Calculated properties

crystal  symmetry  case  functional  static dielectric constant κ
Mg5SSe4  No. 139  biaxially strained by -1.5% in the (001) plane  r²SCAN  17